Q: What does r2SCAN meta-GGA give for monoclinic LiGaW2O8 (space group P2/c, No. 13)?
A: The u_rms(W) along a at 298 K is 0.068 angstrom, the u_rms(W) along b at 298 K is 0.061 angstrom, the rms displacement of W along c at 298 K is 0.056 angstrom, the u_rms(O) along a at 298 K is 0.080 angstrom, the u_rms(O) along b at 298 K is 0.081 angstrom and the rms displacement of O along c at 298 K is 0.076 angstrom.

Task: estimate the GGA-PBEsol result for trigonal Sr2Ni3 (space group P-3m1, No. 164).
Answer: lowest ω_opt(Γ) (< 0 if imaginary) 49.78 1/cm

Q: What does r2SCAN+rVV10 give for trigonal Sc7Zr2N6 (space group P-31m, No. 162)?
A: The magnetization M is 0.00 μ_B/atom.

Task: estimate the HSE06 hybrid DFT result for monoclinic Cs2Li2NiF6 (space group C2/m, No. 12).
Answer: calculated smallest direct gap 5.96 eV

Q: What does MVS give for triclinic Hf5ZrSe8 (space group P1, No. 1)?
A: The DOS within ~0.4 eV of EF is 0.436 states/eV per atom.

Q: What does r2SCAN meta-GGA give for tetragonal PdCuBiO (space group P4/nmm, No. 129)?
A: The formation enthalpy is -0.31 eV atom⁻¹.

Task: estimate the r2SCAN meta-GGA result for orthorhombic HfNbSb (space group Pmmn, No. 59).
Answer: density of states at the Fermi energy 0.37 per eV per atom

Q: What does r2SCAN+U shifted to the HSE06 gap give for triclinic Rb2Ni(H2P2O7)2·2H2O (space group P-1, No. 2)?
A: The refractive index n at 44° from [100] (λ = 589 nm) is 1.52, the refractive index for 589 nm light polarised at an angle of 51° to the b-axis is 1.54 and the refractive index at 25° from [001] at a wavelength of 589 nm is 1.57.

Task: estimate the r2SCAN meta-GGA result for Na2RuTeO6 (space group R3).
Answer: average QTAIM atomic volume of Na 8.3 Å3, average QTAIM atomic volume of Ru 11.1 Å3, average QTAIM atomic volume of Te 9.0 Å3 and average QTAIM atomic volume of O 14.9 Å3

Task: estimate the r2SCAN+rVV10 shifted to the HSE06 gap result for monoclinic AgPuI4 (space group P2/m, No. 10).
Answer: RI (long-wavelength limit) 2.14, electronic part of the relative permittivity (εel) 4.58, refractive index at 589 nm 2.26, long-wavelength birefringence 0.064, refractive-index anisotropy at 589 nm 0.078 and direct-transition absorption onset at α = 1 × 10⁴ cm⁻¹ 2.37 eV

Q: What does r2SCAN meta-GGA give for hexagonal ScCuAl (space group P-62m, No. 189)?
A: The worst-axis ρ0λ is 40.7 ×10⁻¹⁶ Ω m².

Q: What does r2SCAN with HSE06 band edges give for Ti on Nb's site in Li3NbO4 (space group P2/c) (remark: further charges may be stable)?
A: The E_ZPL (electron capture, initial charge 0) is 4.11 eV, the reorganization energy for electron capture by the q = 0 defect is 1.49 eV, the average phonon energy ⟨ħω⟩ for electron trapping at a defect of charge 0 is 63 meV, the lower bound on the HR factor for electron capture at charge 0 is 23.5, the classical NMP barrier (e⁻ capture, initial charge state 0) is 1.15 eV and the Eem (radiative e⁻ capture, initial charge 0) is 2.62 eV.

Task: estimate the r2SCAN+U+rVV10 result for monoclinic NiV2O6 (nickel metavanadate) (space group C2/c, No. 15).
Answer: formation enthalpy -1.98 eV atom⁻¹

Task: estimate the TM result for wolframite-type magnesium tungstate (space group P2/c, No. 13) (-1.5% uniaxial strain along [010], other dimensions held) (remark: doubtful).
Answer: reciprocal of the direction-averaged inverse hole effective mass 3.479 m_0

Task: estimate the r2SCAN meta-GGA result for YMnIn5 (space group P4/mmm).
Answer: calculated band-gap energy 0.00 eV

Task: estimate the r2SCAN+rVV10 result for orthorhombic ZrNiBi (space group Pmma, No. 51) (remark: elastically unstable).
Answer: stiffness matrix element C11 116 GPa, stiffness matrix element C12 70.3 GPa, stiffness matrix element C13 24.9 GPa, stiffness matrix element C22 163 GPa, stiffness matrix element C23 12.6 GPa and stiffness matrix element C33 65.7 GPa